{"compound": "CsSb2Se6", "space_group": "Fd-3m", "method": "GGA-PBE", "unit cell volume [Å³]": 2510, "number of atoms in the cell": 72, "volume per atom [Å³]": 34.87}
{"compound": "GaOSc3", "space_group": "Pmmm", "method": "r2SCAN meta-GGA", "unit cell volume (5 atoms) [Å³]": 83.95}